Calculated properties

formula	space group	functional	heat of formation [eV atom⁻¹]
disodium tetraselenide	I$\bar{4}$2d	r2SCAN+rVV10	-0.68